First-principles data

Q: What does r2SCAN give for MgPb3S2Se2 [R3m]?
A: The reciprocal of the direction-averaged inverse hole effective mass is 0.196 m_e.

Q: What does LDA give for monoclinic CaGe2O5?
A: The reciprocal of the direction-averaged inverse hole effective mass is 2.621 m_e.

Q: What does HSE06+D3(BJ) give for ordered Sr1.5Ca0.5SCl2 [Pm, No. 6]?
A: The reciprocal of the direction-averaged inverse hole effective mass is 1.101 m_e, the VRH shear modulus G is 14.76 GPa, the VRH-averaged elastic modulus E is 37.58 GPa, the maximum zone-centre vibrational frequency of the computational cell is 260.3 cm^-1, the ΔH_mix relative to Ca2SCl2 (R-3m) and Sr2SCl2 (R-3m) is 5.845 meV per atom and the Poisson's ratio (Voigt–Reuss–Hill average) is 0.273.

Task: estimate the BLYP result for K3NaS4O10 [Pm] (remark: doubtful).
Answer: reciprocal of the direction-averaged inverse hole effective mass 8.487 m_e